DFT results

* BaRuIn3 in Pm-3m: PBEsol+DMFT Sommerfeld coefficient 9.875 mJ/(mol K²)
* ZrMoSe4 in P-6m2, keeping the TiMoSe4 lattice: PBEsol+DMFT (remark: doubtful: differences from other cells or methods may come from unequal k-meshes, smearings or other settings) Sommerfeld coefficient 2.724 mJ/(mol K²)
* W2VSnS8 in P3m1: PBEsol+DMFT Sommerfeld coefficient 23.34 mJ/(mol K²)
* CoPdNi4B2 in Pm: PBEsol+DMFT Sommerfeld coefficient 24.760 mJ/(mol K²)
* Co3Ni in Pmmn: PBEsol+DMFT Sommerfeld coefficient 73.88 mJ/(mol K²)
* Ti5MoMn6 in Immm, (001) surface, 18.7 Å film: PBEsol+DMFT Sommerfeld coefficient 48.23 mJ/(mol K²)
* FeRh2Al8(001) slab in Immm, thickness t = 5.3 Å: PBEsol+DMFT (remark: not the ground state) Sommerfeld coefficient 12.75 mJ/(mol K²)
* Nb5Cr4Fe in P4/mmm, (110) surface, 4.3 Å film: PBEsol+DMFT Sommerfeld coefficient 122.7 mJ/(mol K²)
* Ba2CaRuO6 in I4/m: PBEsol+DMFT (remark: not the ground state) Sommerfeld coefficient 48.94 mJ/(mol K²)
* FeCo5Pd in R3m: PBEsol+DMFT Sommerfeld coefficient 104.09 mJ/(mol K²)
* Cu2GaTiS4 in I-4, on the lattice of Cu2GaAlS4: PBEsol+DMFT Sommerfeld coefficient 34.040 mJ/(mol K²)
* TaMoC2 in P-6m2, 1/1 superlattice: PBEsol+DMFT Sommerfeld coefficient 5.228 mJ/(mol K²)
* LaNiSiN in P4/nmm: PBEsol+DMFT Sommerfeld coefficient 4.432 mJ/(mol K²)
* VCrC in P-31m: PBEsol+DMFT Sommerfeld coefficient 7.029 mJ/(mol K²)
* Co2NiCu3Sn2 in Pm, uniaxially strained by +0.5% along [001]: PBEsol+DMFT Sommerfeld coefficient 29.856 mJ/(mol K²)
* LiNi4Sb in F-43m: PBEsol+DMFT Sommerfeld coefficient 21.060 mJ/(mol K²)